cubic AgInPdZn (No. 216) by r2SCAN => conventional cell volume (16 atoms) 266.4 Å³, volume per atom 16.65 Å³
rhombohedral I4O3Ta2 (No. 146) by r2SCAN => cell volume (hexagonal axes) 1797 Å³, number of atoms in the cell 54
hexagonal CSY2 (No. 194) by r2SCAN => volume of the unit cell (Z = 2) 153.8 Å³, volume per atom 19.22 Å³
rhombohedral IrNi (No. 166) by SevenNet-l3i5 (machine-learned potential) => unit-cell volume (hexagonal axes) 77.32 Å³, number of formula units Z 3, volume per atom 12.89 Å³
tetragonal BiOSe (No. 139) by PBEsol => unit cell volume 243.0 Å³, number of atoms in the cell 12
La3NpO8 (Cmc21) by r2SCAN => volume of the conventional unit cell 712.3 Å³, number of atoms in the cell 48, volume per atom 14.84 Å³
half-Heusler TiPtGe (F-43m) by LDA => volume of the conventional unit cell 204.3 Å³, number of atoms in the cell 12, volume per atom 17.02 Å³
tetragonal HfNb2Ru3 (No. 123) by r2SCAN => unit cell volume 96.70 Å³, number of atoms in the cell 6
monoclinic Al4In2PSb5 (No. 8) by PET-OMat-S (machine-learned potential) => cell volume V (Z = 2) 731.7 Å³, volume per atom 30.49 Å³
trigonal Ge2InS5Sb (No. 156) by rVV10 => unit cell volume (9 atoms) 204.2 Å³, volume per atom 22.68 Å³
trigonal CaSn2Te3 (No. 164) by r2SCAN => cell volume V (6 atoms) 196.8 Å³
Co3N4 (Fd-3m) by PBEsol => unit cell volume (56 atoms) 475.8 Å³
hexagonal NbP2Ta (No. 174) by PBE => unit cell volume (12 atoms) 218.3 Å³, volume per atom 18.19 Å³
BaYInWO6 (R3m) by r2SCAN => volume of the unit cell (hexagonal axes) 440.1 Å³, number of formula units Z 3
moncheite (PtTe2) by PBE => unit cell volume 78.00 Å³, number of formula units Z 1, volume per atom 26.00 Å³
monoclinic LiN2NaO6 (No. 7) by r2SCAN => unit cell volume (20 atoms) 218.0 Å³